Simulation summary

[r2SCAN meta-GGA] Mn3Fe2CoNi3 (space group #99): compression modulus = 159 GPa
[r2SCAN + spin-orbit coupling] Sr3GaN3 (space group P63/m), electrons (remark: The undoped crystal's own electrons and holes change the coefficient by 10 μV/K or more up to 10¹⁸ per cm³ at 900 K, and the second set's often at heavier doping and lower temperature too. Those values hang on the gap, and on giving electrons and holes the same relaxation time. r2SCAN usually makes a gap too narrow. HSE06 gives these bands a gap of 1.43 eV): thermopower S with 1e+18 carriers/cm³ at 300 K = -314 uV/K, thermopower S with 1e+19 carriers/cm³ at 300 K = -137 uV/K, thermopower S with 1e+20 carriers/cm³ at 300 K = -38 uV/K